- tetragonal Al2CS in I-42d, carbon-on-sulfur antisite: HSE06 (remark: further charges may be stable) transition level ε(+4/+2) measured from the VBM 0.30 eV, transition level ε(+4/+2) measured down from the CBM 2.23 eV, transition level ε(+2/−1) measured from the VBM 0.86 eV, transition level ε(+2/−1) measured down from the CBM 1.66 eV, transition level ε(−1/−2) measured from the VBM 1.44 eV, transition level ε(−1/−2) measured down from the CBM 1.08 eV
- CaF2 in Pnma, Sc on Ca's site: HSE06 transition level ε(+1/0) measured from the VBM 7.83 eV, transition level ε(+1/0) measured down from the CBM 2.19 eV, transition level ε(0/−1) measured from the VBM 9.60 eV, transition level ε(0/−1) measured down from the CBM 0.42 eV
- Nb2AlN in P63/mmc, -2.4% biaxial strain in the (10-10) plane: MACE-MPA-0 (machine-learned potential) volume 14 Å3/atom
- monoclinic Tl2AgAl3Si3O12 in Cc, temperature: 300: r2SCAN c-axis lattice thermal conductivity at room temperature from the Boltzmann transport equation with r2SCAN 1.11 W/m·K
- monoclinic Lu2Ti4O11 in C2/c, niobium-on-titanium substitution, Wyckoff position 8f (0.03, 0.48, 0.4): DD-RSH-CAM transition level ε(+1/0) measured from the VBM 4.67 eV, transition level ε(+1/0) measured down from the CBM 1.34 eV, transition level ε(0/−1) measured from the VBM 5.56 eV, transition level ε(0/−1) measured down from the CBM 0.45 eV
- Ir2Mg3 in P-3m1: HSE06 (remark: without LO-TO splitting) highest optical phonon frequency at Γ 340 cm^-1
- orthorhombic K2Ag2HfS4 in C222: r²SCAN+rVV10 heat of formation -1.2 eV per atom
- orthorhombic CdZnTeSe in I2_12_12_1: r2SCAN Kurtz–Perry effective second-harmonic generation coefficient dKP 35.3 pm/V, max. d_SHG (all polarizations parallel) 48.3 pm/V, Miller coefficient 0.149 pm/V